Calculated properties

| Crystal | Symmetry | Theory | Remark | Total spin moment [μB per formula unit] |
|---|---|---|---|---|
| Ir₂CoAl₃ | P4/mmm | GGA-PBEsol | - | 0.29 |
| WIrCo₂ | Amm2 | r²SCAN | another spin order may be lower | 1.80 |
| MoTeS₄ | P2/m | HISS | another spin order may be lower | 2.00 |
| URu₂Zn | P4/mmm | GGA-PBEsol | - | 0.00 |
| Mn₂V₂O₇ | C2/c | HSE | another spin order may be lower | 10.00 |
| SrNiGe₂ | Cmcm | r²SCAN | - | 0.00 |
| LiPrCo₂₆Ni₁₄Al₄B₁₂ | R3m | r²SCAN | 4f moments left out | 39.25 |
| NaAgFeBr₄ | P2/m | DFT-LDA | another spin order may be lower | 4.00 |
| Gd2SnS2I4 | P-3m1 | r²SCAN+rVV10 | - | 0.00 |
| TiCo₂Ta | P4/mmm | GGA-PBEsol | not the ground state; doubtful | 1.66 |
| ScVO₄ | Cmcm | r²SCAN | - | 0.00 |
| Gd₃GaN | Pm-3m | r²SCAN | the magnetic order is undecided | 21.87 |
| Cs₂NaAsO₄ | P2₁/m | r²SCAN | - | 0.00 |
| NbOF | R-3m | r²SCAN | - | 0.00 |
| PtO₂ | Pbcn | r²SCAN | - | 0.00 |
| Mn₂RhPt₉ | P4/mmm | r²SCAN | - | 0.00 |
| FeMnAl2 | P4/mmm | r²SCAN | doubtful: it relaxed to a cell whose proportions differ from the given one's by over 8%; other calculations of this phase find no net moment | 5.43 |
| Mg2Co3Ni9P7 | P-6 | r²SCAN | - | 0.00 |
| Rb₂Na₃Nb₅O₁₅ | R3c | r²SCAN+rVV10 | - | 0.00 |
| CoRhO4 | P2/m | vdW-DF2 | - | 0.77 |
| karelianite (V₂O₃) | - | DFT-LDA | other calculations of this phase find no net moment | 2.44 |
| Fe₅Co₄Al | P4/mmm | r²SCAN | - | 20.01 |
| YMn₃Co | R-3m | GGA-PBE | another spin order may be lower | 3.36 |
| NbRuWTe₆ | Cm | r²SCAN+rVV10 | - | 0.00 |